1. TiTaMnRu intermetallic (No. 99): r²SCAN reflectivity at 450 nm 61 %, reflectivity at 550 nm 59 %, reflectivity at 633 nm 57 %, reflectivity at 650 nm 57 %
2. IrPt5 (Cmmm): r²SCAN reflectivity at 450 nm 73 %, reflectivity at 550 nm 77 %, reflectivity at 633 nm 78 %, reflectivity at 650 nm 78 %